First-principles data

crystal	space group	theory	cell volume V [Å³]	number of formula units Z
Li₄HgCd₃S₆	P4₂cm	r2SCAN+rVV10	587.7	2